Simulation summary

Hf2MoGe2 in P4/mbm, element: Ge / PBEsol, harmonic, at constant volume / harmonic heat capacity at 298 K by PBEsol 117.0 J/(mol K)
Ir2 S1 Se2 Sn1 in Pm, monoclinic, element: Sn / PBEsol, harmonic, at constant volume / harmonic heat capacity at 298 K by PBEsol 138.6 J/(mol K)